{"compound": "TbTmAg₂O₄", "space_group": "P3̄m1", "method": "r2SCAN", "mean electron effective mass [m_e]": 0.60}
{"compound": "Zn₃STeSe", "space_group": "Cc", "method": "r²SCAN+D4", "mean electron effective mass [m_e]": 0.14}
{"compound": "HgZnSeTe", "space_group": "R3m", "method": "HSE06", "remark": "doubtful: the gap is so narrow that the bands may be inverted", "mean electron effective mass [m_e]": 0.05}
{"compound": "magnesium indium sulfide", "space_group": "P4₁22", "method": "r2SCAN", "mean electron effective mass [m_e]": 0.18}
{"compound": "SrSbTeO₆", "space_group": "P3̄1c", "method": "r2SCAN", "mean electron effective mass [m_e]": 1.20}
{"compound": "M'-type lutetium tantalate", "system": "biaxially strained by -1.5% in the (010) plane", "method": "r2SCAN", "mean electron effective mass [m_e]": 1.89}
{"compound": "BiZnO2F", "space_group": "P21/m", "method": "r²SCAN+rVV10", "mean electron effective mass [m_e]": 0.78}
{"compound": "ordered Cs₁.₅Rb₀.₅Se", "space_group": "P4̄m2", "method": "optB88-vdW", "mean electron effective mass [m_e]": 0.32}
{"compound": "Ba3PuTi2O9", "space_group": "P-3m1", "method": "r2SCAN", "mean electron effective mass [m_e]": 13.00}
{"compound": "Y6NiI10", "space_group": "P-1", "method": "r²SCAN+rVV10", "mean electron effective mass [m_e]": 0.77}
{"compound": "CeAgH₂Br₈", "space_group": "P1̄", "method": "r²SCAN+rVV10", "mean electron effective mass [m_e]": 2.80}
{"compound": "NaScS₂", "space_group": "P3m1", "method": "mBJ", "mean electron effective mass [m_e]": 1.03}